DFT results

SrCa(CO3)2 [Pmc21], Ca vacancy by r2SCAN with HSE06 band edges (remark: further charges may be stable) => ZPL of the conduction-band-to-defect transition (initial charge state -1) 4.36 eV, reorganisation energy λ for electron capture by a centre of charge -1 1.22 eV, ⟨ħω⟩ (e⁻ capture, initial q = -1) 77 meV, lower bound to the Huang-Rhys S factor for electron capture at a centre in charge state -1 15.9, classical ΔE_b for nonradiative electron capture at charge -1 2.02 eV, PL peak position for radiative electron capture by the -1 charge state 3.14 eV
alpha-AgI3O8, substitutional samarium impurity at the silver site, Wyck. 2b, frac. coords. 0.5 0 0.03 by r2SCAN with HSE06 band edges (remark: further charges may be stable) => ZPL of the conduction-band-to-defect transition (initial charge state +1) 2.00 eV, reorganisation energy λ for electron capture by a centre of charge +1 1.05 eV, ⟨ħω⟩ (e⁻ capture, initial q = +1) 44 meV, lower bound to the Huang-Rhys S factor for electron capture at a centre in charge state +1 24.0, classical ΔE_b for nonradiative electron capture at charge +1 0.22 eV, PL peak position for radiative electron capture by the +1 charge state 0.95 eV
HfO2 [Pca21], As on Hf's site by r2SCAN with HSE06 band edges => ZPL of the conduction-band-to-defect transition (initial charge state +1) 3.35 eV, reorganisation energy λ for electron capture by a centre of charge +1 2.09 eV, ⟨ħω⟩ (e⁻ capture, initial q = +1) 55 meV, lower bound to the Huang-Rhys S factor for electron capture at a centre in charge state +1 38.2, classical ΔE_b for nonradiative electron capture at charge +1 0.19 eV, PL peak position for radiative electron capture by the +1 charge state 1.26 eV
Ge3 O9 Sb2 [P63/m, #176], substitutional tin impurity at the antimony site by r2SCAN+rVV10 with HSE06 band edges => ZPL of the conduction-band-to-defect transition (initial charge state 0) 2.66 eV, reorganisation energy λ for electron capture by a centre of charge 0 1.03 eV, ⟨ħω⟩ (e⁻ capture, initial q = 0) 54 meV, PL peak position for radiative electron capture by the 0 charge state 1.62 eV, emission linewidth at 300 K for electron capture by the 0 charge state 0.63 eV